Gd3CuO6 in P-1, (1-10) surface, ending in O over O and O, from the bulk band edges by r2SCAN meta-GGA => surface EA 5.04 eV
LiAuSb in F-43m, (331) surface, ending in Li over Au and, on the other side, ending in Sb over Au by r2SCAN meta-GGA => mean surface energy γ 0.28 J/m2, average tensile surface stress (τ_11 + τ_22)/2 0.2 N/m
CrMoO4Cl in C2/m by HSE06 hybrid DFT => calculated E_gap 3.87 eV
monoclinic Ca₂Ru₂As₂N in C2/m by r2SCAN meta-GGA => reflectivity for light of wavelength 450 nm 40 %, reflectivity for light of wavelength 550 nm 48 %, reflectivity for light of wavelength 633 nm 48 %, reflectivity for light of wavelength 650 nm 49 %